Within PET-MAD-S 1.6 (machine-learned potential), MgAl2GeN4 (I-42m) is found to have a volume of the conventional unit cell of 177.0 Å³, a number of atoms in the cell of 16 and a volume per atom of 11.06 Å³.